Y2Sc2O (P4/mmm) by r²SCAN => DOS near E_F (about ±0.2 eV) 1.034 states/eV per atom, direction-averaged Drude plasma frequency 3.329 eV, bare in-plane plasma frequency ω_p,ab 3.141 eV, unscreened plasma frequency along c 3.676 eV, orientation-averaged ρλ product 13.93 10⁻¹⁶ Ω m², ρλ perpendicular to the c-axis 15.65 10⁻¹⁶ Ω m²
Sc3Pt2Au (P4/mmm) by r²SCAN => density of states at the Fermi level with spin-orbit coupling 0.50 per eV per atom
TlCdAlF6 (Imma) by r²SCAN => ⟨q_Bader⟩(Tl) 0.92 e, ⟨q_Bader⟩(Cd) 1.52 e, ⟨q_Bader⟩(Al) 2.64 e, ⟨q_Bader⟩(F) -0.85 e
Pb3Ga2Cl8 (C2/m) by r2SCAN+rVV10 => V_zz(Ga) -0.57 ×10²¹ V/m², EFG asymmetry (Ga) 0.38, absolute value of eQV_zz/h at the gallium nucleus 2.34 MHz, highest ν_NQR(Ga) 1.20 MHz
ordered Sr0.5Ca0.5S3 (P-4) by PET-OMAD-S (machine-learned potential) => polycrystalline shear modulus in the Voigt-Reuss-Hill approximation 26.71 GPa, VRH Young's modulus 67.68 GPa, highest Γ-point phonon frequency of the simulation cell 459.5 cm-1, formation energy referenced to the P-421m phases of SrS3 and CaS3 1.678 meV/atom, Poisson's ratio (Voigt–Reuss–Hill average) 0.267, v_L (polycrystal) 5.067 km s⁻¹
Ca4SbAsO (I4mm), holes by HSE06 with spin–orbit coupling => peak relaxation-time-normalized power factor at 300 K with S at least 100 μV K⁻¹ in absolute value 4.2 ×10¹⁰ W/(m K² s)
AgCdAlTe3 (Cm), at a temperature of 300 K by r2SCAN+rVV10 => phonon thermal conductivity in the a direction inside one 100 nm grain 0.82 W m⁻¹ K⁻¹, b-axis lattice thermal conductivity of a single 100 nm grain 1.5 W m⁻¹ K⁻¹, lattice thermal conductivity κ_L of an individual 100 nm crystallite along the c axis 0.82 W m⁻¹ K⁻¹
UO2(H3PO2)(H2PO2)2 (P2_12_12_1) by r²SCAN => formation energy per atom -1.55 eV/atom
CaMg2AgAu4 (R-3m) by r²SCAN => ρλ product along the least favorable axis 19.6 ×10⁻¹⁶ Ω m²
orthorhombic TiSi(001) grown on orthorhombic Cd2GeAs4(100) by r2SCAN+rVV10 (remark: this method failed a lab check: work of separation) => work of separation 1.66 J m⁻²
Cs2MgMnBr6 (R-3m) by r2SCAN+U+rVV10 => average electron effective mass 0.53 m₀
Rb3Tl2PaS6 (C2/m) by HSE06 => bandgap calculated with spin–orbit coupling (SOC) 0.00 eV